Calculated properties

BLaN2 in P-1, No. 2, gap: HSE06, wavelength: 589, thickness: 500 by r2SCAN with independent particles and HSE06's gap, at 589 nm -> sub-direct-gap refractive index n(589 nm) 2.51, birefringence Δn at 589 nm for a photon energy below the direct gap 0.179